Simulation summary

According to r2SCAN, CNTi₄ [Cmmm, orthorhombic] has a volume of the conventional unit cell (12 atoms) of 152.2 Å³. At the LAK level, Na₂Pt [P6₃/mmc, hexagonal] shows a volume of the conventional unit cell of 130.0 Å³, a number of formula units Z of 2 and a volume per atom of 21.67 Å³. At the r2SCAN+rVV10 level, S₄SnW [P1, triclinic] shows a volume of the conventional unit cell (6 atoms) of 125.1 Å³. At the r2SCAN+rVV10 level, Ba₆PdS₅ [C2/m, monoclinic] shows a volume of the conventional unit cell (Z = 2) of 786.5 Å³. At the revPBE level, AuFeSe2 [R3m] shows a volume of the conventional unit cell (hexagonal axes, Z = 3) of 299.9 Å³. According to r2SCAN, InS₂Sc₄Se [P2/m, monoclinic] has a volume of the conventional unit cell of 160.4 Å³ and a number of atoms in the cell of 8. At the PBEsol level, NbSi₂Ti₃ [Fmm2, orthorhombic] shows a volume of the conventional unit cell (Z = 4) of 367.0 Å³. At the PET-OMat-S (machine-learned potential) level, GaIn₃ [Pm-3m, cubic] shows a volume of the conventional unit cell (4 atoms) of 101.0 Å³ and a volume per atom of 25.24 Å³. According to r2SCAN, La3Au2Sn4 [C2/m] has a volume of the conventional unit cell (Z = 2) of 507.6 Å³. According to PBEsol, Li4SrCaNb4O14 [Amm2] has a volume of the conventional unit cell of 553.1 Å³ and a number of formula units Z of 2. At the HSEsol level, Au₃BiH₃La₃PSb [R3, rhombohedral] shows a volume of the conventional unit cell (hexagonal axes, Z = 3) of 704.7 Å³. At the r2SCAN level, K₂Pd₃S₂Se₄ [C2/m, monoclinic] shows a volume of the conventional unit cell of 517.4 Å³, a number of formula units Z of 2 and a volume per atom of 23.52 Å³. According to rev-vdW-DF2, Br₆PtTa [C2/m, monoclinic] has a volume of the conventional unit cell (16 atoms) of 468.0 Å³. At the r2SCAN level, wolframite-type MgO₄W [P2/c, monoclinic] shows a volume of the conventional unit cell (12 atoms) of 131.2 Å³. At the r2SCAN level, CsO₂₄W₈ [P-4m2, tetragonal] shows a volume of the conventional unit cell (Z = 1) of 541.5 Å³. According to r2SCAN+rVV10, CdK₂O₂ [Pbcn, orthorhombic] has a volume of the conventional unit cell of 374.4 Å³ and a number of formula units Z of 4. At the LDA level, Zr2CTe [P63/mmc] shows a volume of the conventional unit cell of 138.3 Å³ and a number of formula units Z of 2. According to r2SCAN, Hf₂KLaO₆ [Amm2, orthorhombic] has a volume of the conventional unit cell of 274.7 Å³, a number of formula units Z of 2 and a volume per atom of 13.73 Å³. According to PBE, S₃W [P2₁/c, monoclinic] has a volume of the conventional unit cell (Z = 4) of 452.1 Å³. At the r2SCAN+rVV10 level, C15H8Br2N2 [P-1] shows a volume of the conventional unit cell (54 atoms) of 648.0 Å³. At the PET-OMAD-S+D3(BJ) (machine-learned potential) level, AlAs₃Ga₄Sb₂ [Cm, monoclinic] shows a volume of the conventional unit cell of 482.3 Å³ and a number of formula units Z of 2. According to PBEsol, Li3BiO4 [I-43m] has a volume of the conventional unit cell of 655.3 Å³ and a number of formula units Z of 8. According to r2SCAN+rVV10, AsClILa₂ [P3m1, trigonal] has a volume of the conventional unit cell (Z = 1) of 164.3 Å³. At the LC-ωPBE level, AgBa₂LiP₂ [P-6m2, hexagonal] shows a volume of the conventional unit cell (Z = 1) of 151.2 Å³. According to LDA, CuFePdPt [I-4m2, tetragonal] has a volume of the conventional unit cell of 103.1 Å³, a number of atoms in the cell of 8 and a volume per atom of 12.89 Å³. At the r2SCAN+U level, F₁₀Mn₃Ni₂ [C2/m, monoclinic] shows a volume of the conventional unit cell (Z = 2) of 356.1 Å³. At the LDA level, BiSbTe₃ [R3m, rhombohedral] shows a volume of the conventional unit cell (hexagonal axes) of 483.7 Å³ and a number of atoms in the cell of 15. According to PET-OMat-S (machine-learned potential), Sc4NiCu3 [P4/mmm] has a volume of the conventional unit cell of 134.6 Å³, a number of formula units Z of 1 and a volume per atom of 16.82 Å³. At the PET-OMat-S (machine-learned potential) level, AgCo₃Cu₃ [Imm2, orthorhombic] shows a volume of the conventional unit cell of 172.3 Å³, a number of formula units Z of 2 and a volume per atom of 12.31 Å³. According to r2SCAN, MgPtSn2 [Imm2] has a volume of the conventional unit cell of 393.4 Å³, a number of formula units Z of 4 and a volume per atom of 24.59 Å³. According to PBEsol, GaInN₂ [P4/mmm, tetragonal] has a volume of the conventional unit cell of 44.70 Å³, a number of atoms in the cell of 4 and a volume per atom of 11.17 Å³. According to TM, LaCoH6 [R-3m] has a volume of the conventional unit cell (hexagonal axes) of 195.2 Å³ and a number of atoms in the cell of 24.